formula; symmetry; functional; electronic heat capacity coefficient γ [mJ/(mol K²)]; experiment
LiZn₃Sc₈Ni₄; I4/mmm; PBEsol+DMFT; 24.10; -
bcc elemental chromium (Cr); -; PBEsol+DMFT; 1.907; Sommerfeld coefficient 1.4 mJ/(mol K²) (bcc)